Calculated properties

Compound  Space group  Functional  Result
Ni₃CoRu₆  P4mm  SevenNet-l3i5 (machine-learned potential)  conventional cell volume 128.6 Å³; number of atoms in the cell 10
zinc-blende InSb  F-43m  PBE  cell volume V 295.6 Å³; number of atoms in the cell 8; volume per atom 36.95 Å³
Lu₃Y₂LaO₉  Cm  HSE06  unit cell volume 414.8 Å³; number of atoms in the cell 30; volume per atom 13.83 Å³
RuSc₂Mg₃  P4/mmm  r2SCAN  unit cell volume 125.6 Å³; number of atoms in the cell 6; volume per atom 20.94 Å³
Ga₄InAs₅  R3m  PBE  cell volume V (hexagonal axes) 746.9 Å³; number of formula units Z 3
ordered W₀.₅Mo₀.₅  I4₁/amd  PET-OMat-S (machine-learned potential)  conventional cell volume (16 atoms) 255.8 Å³
NaLi3TiS4  P-43m  r2SCAN  volume of the unit cell 205.9 Å³; number of atoms in the cell 9; volume per atom 22.88 Å³
Tl₄CdSb₄S  R3m  PBEsol  unit cell volume (hexagonal axes) 1032 Å³; number of atoms in the cell 30; volume per atom 34.42 Å³
In₃YN₄  Pm-3m  WC  volume of the unit cell (Z = 1) 106.9 Å³
Pt₃V  Pmmn  MEAM (force field)  conventional cell volume 116.3 Å³; number of atoms in the cell 8
Co4PtNi3  R3m  PBEsol  volume of the conventional unit cell (hexagonal axes, 24 atoms) 269.5 Å³
Mn₄VTi₃B₄  Amm2  PBEsol  volume of the unit cell 237.1 Å³; number of atoms in the cell 24